{"formula": "Ga5InN4", "sg": "Cm, No. 8", "xc": "r2SCAN", "calculated bandgap energy [eV]": 0.00}
{"formula": "Ag2IrMo2Pt3", "sg": "Pmm2, No. 25", "case": "under uniaxial strain of -1% in the [001] direction", "xc": "PBEsol", "calculated bandgap energy [eV]": 0.00}
{"formula": "AgAl2CuS4", "sg": "I-42m, No. 121", "xc": "HSE06", "calculated bandgap energy [eV]": 2.64}
{"formula": "CuLa6Te5", "sg": "C2/m, No. 12", "xc": "r2SCAN+rVV10", "calculated bandgap energy [eV]": 0.00}
{"formula": "AlO8RbW2", "sg": "P-3m1, No. 164", "xc": "HSE06", "calculated bandgap energy [eV]": 6.31}
{"formula": "Co3IrNi", "sg": "Imm2, No. 44", "case": "(010) in-plane biaxial strain of -2%", "xc": "HSE06", "calculated bandgap energy [eV]": 0.00}
{"formula": "CaMgAsI", "sg": "P-3m1", "xc": "HSE06", "calculated bandgap energy [eV]": 2.53}
{"formula": "NaCl-type NNd", "xc": "HSE06", "remark": "4f levels left out", "calculated bandgap energy [eV]": 0.58}
{"formula": "DyO19Ta7", "sg": "P-6c2, No. 188", "xc": "r2SCAN", "remark": "4f levels left out", "calculated bandgap energy [eV]": 3.80}
{"formula": "K3NaPt2O6", "sg": "C2/m", "xc": "HSE06", "calculated bandgap energy [eV]": 3.09}
{"formula": "AlInPSb", "sg": "Cm, No. 8", "xc": "MGGAC", "calculated bandgap energy [eV]": 1.43}
{"formula": "O3-LiO2V", "xc": "PBE0", "calculated bandgap energy [eV]": 3.16}